With PET-MAD-S 1.6 (machine-learned potential), we obtain for BaAg2Zn2 (I4/mmm) a volume of the unit cell of 230.2 Å³, a number of formula units Z of 2 and a volume per atom of 23.02 Å³. With DFT (r2SCAN), we obtain for Ca2H3B5O11 (C2) a cell volume (42 atoms) of 386.4 Å³ and a volume per atom of 9.200 Å³. With DFT (LDA), we obtain for L12 Pd3Sn (Pm-3m) a unit cell volume (4 atoms) of 61.22 Å³ and a volume per atom of 15.31 Å³. Calculations on BaAg4As2 (R-3m) with hybrid DFT (HSE06) yield a unit-cell volume (hexagonal axes, 21 atoms) of 469.3 Å³. With PET-OMat-S (machine-learned potential), we obtain for ScPdNS (P4/mmm) a cell volume V (4 atoms) of 57.29 Å³. With DFT (r2SCAN), we obtain for La2O2(O2) (C2/m) a conventional cell volume (Z = 2) of 186.1 Å³. Calculations on ordered Mg0.5Zn0.5O (R-3m) with DFT-PBEsol yield a unit cell volume (hexagonal axes, 12 atoms) of 114.4 Å³. With r2SCAN+rVV10, we obtain for NaTl5Br6 (C2/m) a conventional cell volume of 816.5 Å³, a number of formula units Z of 2 and a volume per atom of 34.02 Å³. Calculations on Bi3ScIr4O14 (R-3m) with DFT (r2SCAN) yield a conventional cell volume (hexagonal axes, Z = 3) of 797.3 Å³. Calculations on TaNb2Mo2 (Cmcm) with DFT (r2SCAN) yield a conventional cell volume (Z = 4) of 338.2 Å³. With hybrid DFT (HSE06), we obtain for Ba2GdInSe5 (Cmc21) a cell volume of 1102 Å³ and a number of atoms in the cell of 36. With DFT (r2SCAN), we obtain for MgSc2Ir (P4/mmm) a unit cell volume (4 atoms) of 81.79 Å³. Calculations on Zn2As2O7 (C2/c) with DFT (r2SCAN) yield a unit-cell volume of 1616 Å³ and a number of formula units Z of 12. Calculations on Mn5AgAs2 (I4/mcm) with r2SCAN+rVV10 yield a cell volume V of 513.0 Å³ and a number of formula units Z of 4. Calculations on CuAl3As2Se2 (P-4m2) with PET-OMat-S (machine-learned potential) yield a volume of the unit cell of 182.7 Å³, a number of formula units Z of 1 and a volume per atom of 22.84 Å³. Calculations on Zn3InSi (Amm2) with DFT (r2SCAN) yield a unit cell volume (160 atoms) of 2880 Å³ and a volume per atom of 18.00 Å³. Calculations on FeCoAl3 (R3m) with DFT (r2SCAN) yield a cell volume V (hexagonal axes, Z = 3) of 188.6 Å³ and a volume per atom of 12.57 Å³. With DFT-PBE, we obtain for MnGa2Ge (P42/mnm) a volume of the conventional unit cell (Z = 4) of 265.0 Å³ and a volume per atom of 16.56 Å³. Calculations on Cu4GaAsO8 (I-4m2) with DFT-PBEsol yield a cell volume V of 307.2 Å³ and a number of formula units Z of 2. Calculations on K2Fe5Sn3 (I4/mmm) with DFT-PBE yield a unit-cell volume of 446.0 Å³ and a number of atoms in the cell of 20. With mBEEF, we obtain for Pb2CaB6O12 (R-3) a unit-cell volume (hexagonal axes, Z = 3) of 797.0 Å³. With DFT-PBEsol, we obtain for Pt4CuAg3Bi8 (P-3m1) a cell volume V of 373.6 Å³ and a number of atoms in the cell of 16. With MACE-MPA-0 (machine-learned potential), we obtain for NiPt5Zn4 (P4/mmm) a unit cell volume of 143.0 Å³, a number of atoms in the cell of 10 and a volume per atom of 14.30 Å³. With DFT-PBE, we obtain for coloradoite (HgTe) a cell volume (8 atoms) of 293.7 Å³.